Calculated properties

According to r2SCAN, CuGa₅ (#11) has a permittivity at 633 nm (ε1) of -13 and a permittivity at 633 nm (ε2) of 34.

According to r2SCAN, HfPtAu₂ (#59) has a permittivity at 633 nm (ε1) of 9.0 and a permittivity at 633 nm (ε2) of 14.

According to r2SCAN, PrRu₃B₂ (#191) has a permittivity at 633 nm (ε1) of -0.90 and a permittivity at 633 nm (ε2) of 15.

At the r2SCAN level, Pd₃Pt₂Ga₂ (#12) shows a permittivity at 633 nm (ε1) of -6.9 and a permittivity at 633 nm (ε2) of 20.

At the r²SCAN+rVV10 level, gallium bismuthide (GaBi) (#11) shows a permittivity at 633 nm (ε1) of -34 and a permittivity at 633 nm (ε2) of 28.

According to r²SCAN+rVV10, Ba₃Pd₂Sb₄ (#12) has a permittivity at 633 nm (ε1) of 2.5 and a permittivity at 633 nm (ε2) of 11.

At the r2SCAN level, MgAu₂ZnAl (#156) shows a permittivity at 633 nm (ε1) of 8.7 and a permittivity at 633 nm (ε2) of 23.

According to r2SCAN, VW₇ (#166) has a permittivity at 633 nm (ε1) of -0.83 and a permittivity at 633 nm (ε2) of 26.